First-principles data

compound	space group	system	method	result
FrK2TaTe4	I-42m	-	r²SCAN + spin-orbit coupling	valence split off energy 0.42 eV; valence spin splitting 6 meV; valence spin splitting coefficient α 0.17 eV Å; conduction spin splitting 2 meV; conduction spin splitting coefficient α 0.10 eV Å
WSSe	P6̄m2	+3.6% shear strain between [1-100] and [0001]	HSE06+D3	lowest optical phonon at the zone centre (negative if imaginary) 18.05 cm⁻¹
TlLiNaF₅	C2/c	-	DFT (r2SCAN)	energy above hull 44 meV/atom; cohesive energy 3.67 eV/atom; density 4.76 g/cm³; formation energy with spin-orbit coupling -2.515 eV/atom
CoFeP	Pnma	-	DFT (r2SCAN)	site moments (Fe) 2.15 μB; site moments (Co) 0.15 μB; site moments (P) -0.04 μB